- hexagonal neodymium hydroxide: r²SCAN+rVV10 bulk modulus 76 GPa
- orthorhombic magnesium orthosilicate [#36], N substituting for O (NO), 4a site at (0, 0.01, 0.25): r²SCAN with HSE06 band edges (remark: further charges may be stable) zero phonon line (electron capture at charge 0) 4.21 eV, relaxation energy (electron capture at charge 0) 1.77 eV, mean phonon energy (electron capture at charge 0) 78 meV, lower bound on the Huang Rhys factor (electron capture at charge 0) 22.6, emission peak if radiative (electron capture at charge 0) 2.44 eV
- rhombohedral Cd$_5$TeS$_4$ [#160], T/K = 300: r²SCAN+rVV10 cubic forces at classical thermal displacements percent of harmonic 25, four phonon percent of heat carrying phonons scattering 31, tunnelling percent of conductivity 3
- monoclinic Cd$_3$Se$_2$S [#9], Se-on-Cd antisite defect (SeCd), 4a site at (0.0, 0.24, 0.51): HSE06 (remark: further charges may be stable) transition level above valence band (+2/+1) 0.20 eV, transition level below conduction band (+2/+1) 1.49 eV, transition level above valence band (+1/0) 0.56 eV, transition level below conduction band (+1/0) 1.13 eV